With r2SCAN+U, we obtain for SrCuPdF6 in C2 an energy above hull of 57 meV/atom and a density of 4.57 g/cm³.
Calculations on O2F in Cm with r2SCAN+rVV10 yield an energy above hull of 4 meV/atom, a cohesive energy of 2.29 eV/atom and a density of 2.16 g/cm³.
With r2SCAN+rVV10, we obtain for Rb2NpCl2F4 in C2/m an energy above hull of 128 meV/atom, a cohesive energy of 4.54 eV/atom, a density of 4.13 g/cm³ and a formation energy with spin-orbit coupling of -3.143 eV/atom.
With r2SCAN meta-GGA, we obtain for BiCm3O3 in C2/m an energy above hull of 0.0 meV/atom, a cohesive energy of 5.97 eV/atom, a density of 11.57 g/cm³, a net moment of 0.00 μB per formula unit and a formation energy with spin-orbit coupling of -2.772 eV/atom.
With r2SCAN meta-GGA, we obtain for KLaF4 in Pnma an energy above hull of 0.0 meV/atom, a cohesive energy of 5.41 eV/atom and a density of 4.45 g/cm³.
With r2SCAN+rVV10, we obtain for RbPbCuBr4 in P2_1/m an energy above hull of 25 meV/atom, a cohesive energy of 3.12 eV/atom, a density of 5.30 g/cm³ and a formation energy with spin-orbit coupling of -1.075 eV/atom.
With r2SCAN+rVV10, we obtain for BaCdSbI in R-3m an energy above hull of 51 meV/atom, a cohesive energy of 3.11 eV/atom, a density of 5.36 g/cm³ and a formation energy with spin-orbit coupling of -1.155 eV/atom.
With r2SCAN+rVV10, we obtain for Hg2Te2Cl in P-1 an energy above hull of 62 meV/atom, a cohesive energy of 1.92 eV/atom, a density of 7.15 g/cm³ and a formation energy with spin-orbit coupling of -0.359 eV/atom.